DFT results

| formula | symmetry | system | experiment | functional | result |
|---|---|---|---|---|---|
| Li₅Sr | P6/mmm, #191 | - | - | r²SCAN | volume per atom 27.5 Å³ per atom |
| V₂CoB₆ | P6/mmm, #191 | - | - | r²SCAN | formation energy per atom -0.52 eV atom⁻¹ |
| Eu₂OBr₂ | Ibam, #72 | - | - | PBE | D_calc 5.92 g/cm3; E_hull (compound itself excluded from the hull) 5 meV atom⁻¹; E_coh 4.31 eV atom⁻¹; total density of states (TDOS) at EF 0.19 per eV per atom |
| cristobalite-type BPO4 | I-4 | Sn substituting for B, 1 in 8 | - | r²SCAN | total magnetic moment per cell 1 Bohr magnetons; largest on-site spin moment 0.336 Bohr magnetons |
| ZrCl (zirconium monochloride) | R-3m, #166 | - | formation enthalpy -63 kcal/mol (single crystal, 298.15 K) | r²SCAN | formation energy per atom -1.53 eV atom⁻¹ |
| L12 PtCu₃ | - | external pressure of 2.5 GPa | - | PBE | ħω_p (directional average) 6.556 eV; mean ρ0 × λ over crystal directions 8.924 10⁻¹⁶ Ω m² |
| LiMg₂Al₂B₁₀ | P6/mmm, #191 | - | - | isotropic Eliashberg theory in r²SCAN | r2SCAN-based critical temperature within the isotropic Migdal–Eliashberg formalism 2.0 K |
| Lu₂TiAl₃ | R-3m, #166 | - | - | r²SCAN | formation energy per atom -0.48 eV atom⁻¹ |